With PBEsol, we obtain for RuCuAl [No. 69] a volume of the conventional unit cell of 317.8 Å³, a number of formula units Z of 8 and a volume per atom of 13.24 Å³. Calculations on CaZn<sub>2</sub>Se<sub>3</sub> [No. 156] with PET-OMat-S (machine-learned potential) yield a unit cell volume of 163.5 Å³ and a number of atoms in the cell of 6. Calculations on Pb<sub>2</sub>Sn<sub>2</sub>Se<sub>3</sub>Te [No. 38] with rVV10 yield a cell volume of 485.2 Å³, a number of formula units Z of 2 and a volume per atom of 30.33 Å³. Calculations on Zr<sub>6</sub>IrPd [No. 139] with rVV10 yield a unit cell volume (Z = 2) of 336.2 Å³. Calculations on Na<sub>3</sub>CrO<sub>4</sub> [No. 121] with r2SCAN+U yield a conventional cell volume (Z = 2) of 232.8 Å³ and a volume per atom of 14.55 Å³. With r2SCAN+rVV10, we obtain for RbLaSe<sub>2</sub> [No. 166] a cell volume (hexagonal axes) of 404.9 Å³, a number of formula units Z of 3 and a volume per atom of 33.74 Å³. With PBEsol, we obtain for Ba<sub>2</sub>Sr<sub>2</sub>As<sub>2</sub>O [No. 139] a cell volume of 403.1 Å³ and a number of atoms in the cell of 14. With PBE+D3(BJ), we obtain for Ti<sub>2</sub>Re<sub>2</sub>S<sub>7</sub>Se [No. 156] a conventional cell volume of 213.5 Å³, a number of formula units Z of 1 and a volume per atom of 17.79 Å³. Calculations on M-YTaO<sub>4</sub> with PBEsol yield a conventional cell volume (Z = 4) of 290.2 Å³ and a volume per atom of 12.09 Å³. With HSE06, we obtain for SrB<sub>2</sub>C<sub>2</sub> [No. 140] a unit cell volume (20 atoms) of 236.2 Å³ and a volume per atom of 11.81 Å³. Calculations on Sc<sub>6</sub>RuCu [No. 139] with r²SCAN yield a unit cell volume of 335.2 Å³ and a number of atoms in the cell of 16. With r²SCAN, we obtain for Sc<sub>35</sub>GeN<sub>31</sub> [No. 99] a unit-cell volume of 817.4 Å³ and a number of atoms in the cell of 67.